{"compound": "ZrSn₂Te₆", "space_group": "P3̄1c, No. 163", "method": "rev-vdW-DF2", "conventional cell volume [Å³]": 568.8, "number of atoms in the cell": 18, "volume per atom [Å³]": 31.60}
{"compound": "HfNbO₄", "space_group": "I4̄m2, No. 119", "method": "DFT (PBEsol)", "conventional cell volume [Å³]": 160.3, "number of atoms in the cell": 12}
{"compound": "La2Pd7Al12", "space_group": "P-6", "method": "r2SCAN meta-GGA", "conventional cell volume (21 atoms) [Å³]": 361.2}
{"compound": "(NO)(BrF6)", "space_group": "R3", "method": "r2SCAN+D4", "conventional cell volume (hexagonal axes, 27 atoms) [Å³]": 393.9}
{"compound": "Ir₂CuPtAl₄", "space_group": "C222, No. 21", "method": "r2SCAN meta-GGA", "conventional cell volume [Å³]": 219.8, "number of atoms in the cell": 16, "volume per atom [Å³]": 13.74}
{"compound": "MnNbTe", "space_group": "F-43m", "method": "r2SCAN+rVV10", "conventional cell volume [Å³]": 209.2, "number of formula units Z": 4, "volume per atom [Å³]": 17.43}
{"compound": "Tl2Hg3S4", "space_group": "C2/c", "method": "r2SCAN+rVV10", "conventional cell volume [Å³]": 936.7, "number of formula units Z": 4, "volume per atom [Å³]": 26.02}
{"compound": "VSiGe", "space_group": "P3₂12, No. 153", "method": "HSE06 hybrid DFT", "conventional cell volume [Å³]": 119.3, "number of formula units Z": 3}
{"compound": "Sc3CoAu2", "space_group": "P4/mmm", "method": "r2SCAN meta-GGA", "conventional cell volume [Å³]": 108.8, "number of atoms in the cell": 6}
{"compound": "K8ZnTl10", "space_group": "P4/nnc", "method": "r2SCAN meta-GGA", "conventional cell volume (38 atoms) [Å³]": 1477, "volume per atom [Å³]": 38.87}
{"compound": "WRhAl", "space_group": "P3112", "method": "r2SCAN+D3(BJ)+SOC", "conventional cell volume (9 atoms) [Å³]": 129.6}
{"compound": "ScSbGe₂Te₂", "space_group": "P4mm, No. 99", "method": "DFT (PBE)", "conventional cell volume (Z = 1) [Å³]": 148.5}
{"compound": "In₂PN", "space_group": "P4̄m2, No. 115", "method": "PET-OMAD-S (machine-learned potential)", "conventional cell volume [Å³]": 80.13, "number of atoms in the cell": 4}
{"compound": "Nb₄Ni₂C", "space_group": "Fd3̄m, No. 227", "method": "r2SCAN meta-GGA", "conventional cell volume (112 atoms) [Å³]": 1585}
{"compound": "Y₂InGe", "space_group": "Amm2, No. 38", "method": "r2SCAN meta-GGA", "conventional cell volume [Å³]": 203.5, "number of atoms in the cell": 8, "volume per atom [Å³]": 25.44}
{"compound": "Sb₃O₃(BO₃)", "space_group": "P6₃/m, No. 176", "method": "r2SCAN meta-GGA", "conventional cell volume [Å³]": 394.6, "number of atoms in the cell": 20, "volume per atom [Å³]": 19.73}